1. Zr$_2$HfSiO$_8$ in P$\bar{4}$2m, no. 111, in the HfZr$_2$TiO$_8$ lattice: PBEsol min. optical phonon freq. at Γ (imag. as negative) 87.85 cm-1, average high-frequency dielectric constant 5.026, isotropically averaged refractive index n(λ → ∞) 2.242, extraordinary minus ordinary refractive index -0.010
2. Cd3Hg2Te5 in R3m: PBEsol min. optical phonon freq. at Γ (imag. as negative) 17.02 cm-1
3. Ga$_5$P$_3$Sb$_2$ in I$\bar{4}$m2, no. 119: r2SCAN min. optical phonon freq. at Γ (imag. as negative) 49.60 cm-1, isotropic average of the lattice thermal conductivity tensor at 300 K 17.68 W/m·K, lattice thermal conductivity perpendicular to the c axis at 300 K 20.99 W/m·K, direction-averaged lattice contribution to the thermal conductivity at 300 K with every element isotopically pure 18.09 W/m·K
4. C$_4$Br$_4$S$_3$ in P$\bar{1}$, no. 2: PET-MAD-S 1.6+D3(BJ) (machine-learned potential) min. optical phonon freq. at Γ (imag. as negative) 25.28 cm-1